1. MgZrAgSn intermetallic (space group Pmmm): r2SCAN reflectance at 450 nm 47 %, reflectance at 550 nm 47 %, reflectance at 633 nm 48 %, reflectance at 650 nm 49 %
2. FeCo4 intermetallic (space group I4/mmm): r2SCAN reflectance at 450 nm 53 %, reflectance at 550 nm 50 %, reflectance at 633 nm 48 %, reflectance at 650 nm 49 %
3. Sr2Pd3Bi4 intermetallic (space group I4/mmm): r2SCAN+rVV10 reflectance at 450 nm 33 %, reflectance at 550 nm 47 %, reflectance at 633 nm 60 %, reflectance at 650 nm 61 %
4. DyReB4 (dysprosium rhenium boride) (space group Pbam): r2SCAN reflectance at 450 nm 42 %, reflectance at 550 nm 44 %, reflectance at 633 nm 44 %, reflectance at 650 nm 45 %
5. IrPt3B2 (iridium platinum boride) (space group C2/m): r2SCAN reflectance at 450 nm 48 %, reflectance at 550 nm 51 %, reflectance at 633 nm 53 %, reflectance at 650 nm 54 %
6. Th2IrI2 (thorium iridium iodide) (space group C2/m): r2SCAN+rVV10 reflectance at 450 nm 31 %, reflectance at 550 nm 25 %, reflectance at 633 nm 26 %, reflectance at 650 nm 26 %
7. TaPd2Au2 (space group C2/m): r2SCAN reflectance at 450 nm 51 %, reflectance at 550 nm 54 %, reflectance at 633 nm 55 %, reflectance at 650 nm 56 %
8. SrCaRhZn (space group R3m): r2SCAN+rVV10 reflectance at 450 nm 48 %, reflectance at 550 nm 52 %, reflectance at 633 nm 50 %, reflectance at 650 nm 51 %